DFT results

Cr5Os in P4/mmm
functional: DFT (r2SCAN)
number of electrons in occupied 3d states per Cr atom: 5.0
chromium 3d band centre (filled states only, Fermi level at zero): -2.86 eV
number of electrons in occupied 5d states per Os atom: 6.9
osmium 5d band centre (filled states only, Fermi level at zero): -3.62 eV

trigonal Ga2Sc3Zn in P-3m1
functional: DFT (r2SCAN)
number of electrons in occupied 4p states per Ga atom: 2.7
gallium 4p band centre (filled states only, Fermi level at zero): -2.46 eV

monoclinic CF3FrO in P21/c
functional: DFT (r2SCAN)
number of electrons in occupied 2p states per C atom: 1.3
centre of gravity of the occupied C 2p states with respect to the top of the valence band: -6.64 eV
number of electrons in occupied 2p states per O atom: 4.8
centre of gravity of the occupied O 2p states with respect to the top of the valence band: -1.41 eV
number of electrons in occupied 2p states per F atom: 5.4
centre of gravity of the occupied F 2p states with respect to the top of the valence band: -3.83 eV

monoclinic C12H6O4S4 in P21/c
functional: r2SCAN+rVV10
number of electrons in occupied 3p states per S atom: 2.6
centre of gravity of the occupied S 3p states with respect to the top of the valence band: -5.45 eV

AgBeAsO4 in I-4
functional: DFT (r2SCAN)
number of electrons in occupied 4d states per Ag atom: 9.9
centre of gravity of the occupied Ag 4d states with respect to the top of the valence band: -1.25 eV
number of electrons in occupied 4s states per As atom: 0.6
centre of gravity of the occupied As 4s states with respect to the top of the valence band: -10.00 eV
number of electrons in occupied 4p states per As atom: 1.2
centre of gravity of the occupied As 4p states with respect to the top of the valence band: -6.21 eV

Na3In3GeO8 in R-3m
functional: DFT (r2SCAN)
number of electrons in occupied 4p states per Ge atom: 1.0
centre of gravity of the occupied Ge 4p states with respect to the top of the valence band: -3.53 eV
number of electrons in occupied 2p states per O atom: 5.0
centre of gravity of the occupied O 2p states with respect to the top of the valence band: -1.81 eV

cubic Ba2FeO6Ru in Fm-3m
functional: r2SCAN+U
number of electrons in occupied 2p states per O atom: 5.1
centre of gravity of the occupied O 2p states with respect to the top of the valence band: -2.63 eV

Ba3Cu9Zn2 in Immm
functional: DFT (r2SCAN)
number of electrons in occupied 5p states per Ba atom: 6.0
barium 5p band centre (filled states only, Fermi level at zero): -14.02 eV
number of electrons in occupied 3d states per Cu atom: 9.8
copper 3d band centre (filled states only, Fermi level at zero): -3.04 eV
number of electrons in occupied 3d states per Zn atom: 10
zinc 3d band centre (filled states only, Fermi level at zero): -7.52 eV

monoclinic C9H11ClN6O2 in P21
functional: r2SCAN+rVV10
number of electrons in occupied 2p states per N atom: 3.1
centre of gravity of the occupied N 2p states with respect to the top of the valence band: -4.76 eV
number of electrons in occupied 3p states per Cl atom: 5.2
centre of gravity of the occupied Cl 3p states with respect to the top of the valence band: -2.47 eV

orthorhombic Sc3Si in Pnma
functional: DFT (r2SCAN)
number of electrons in occupied 3d states per Sc atom: 1.8
scandium 3d band centre (filled states only, Fermi level at zero): -1.26 eV
number of electrons in occupied 3p states per Si atom: 3.5
silicon 3p band centre (filled states only, Fermi level at zero): -2.57 eV

orthorhombic NaP2PtRb in Cmcm
functional: DFT (r2SCAN)
number of electrons in occupied 4p states per Rb atom: 6.0
centre of gravity of the occupied Rb 4p states with respect to the top of the valence band: -12.21 eV
number of electrons in occupied 5d states per Pt atom: 9.0
centre of gravity of the occupied Pt 5d states with respect to the top of the valence band: -3.23 eV
number of electrons in occupied 3p states per P atom: 3.9
centre of gravity of the occupied P 3p states with respect to the top of the valence band: -3.42 eV

cubic AlCuMgPd in F-43m
functional: DFT (r2SCAN)
number of electrons in occupied 4d states per Pd atom: 9.5
palladium 4d band centre (filled states only, Fermi level at zero): -3.78 eV
number of electrons in occupied 3d states per Cu atom: 9.8
copper 3d band centre (filled states only, Fermi level at zero): -3.45 eV
number of electrons in occupied 3p states per Al atom: 2.9
aluminum 3p band centre (filled states only, Fermi level at zero): -3.36 eV